Calculated properties

Zn4CdS5 in P3m1, mobile electrons / r²SCAN with spin–orbit coupling / thermoelectric power at 300 K and a carrier density of 1e+18 cm⁻³ -310 μV K⁻¹ / thermoelectric power at 300 K and a carrier density of 1e+19 cm⁻³ -131 μV K⁻¹ / thermoelectric power at 300 K and a carrier density of 1e+20 cm⁻³ -21 μV K⁻¹
Ta3Ca2RbO10 in P4/mmm, p-type transport / HSE06 with spin–orbit coupling / thermoelectric power at 300 K and a carrier density of 1e+18 cm⁻³ 753 μV K⁻¹ / thermoelectric power at 300 K and a carrier density of 1e+19 cm⁻³ 554 μV K⁻¹ / thermoelectric power at 300 K and a carrier density of 1e+20 cm⁻³ 355 μV K⁻¹ / thermoelectric power at 300 K and a carrier density of 1e+21 cm⁻³ 152 μV K⁻¹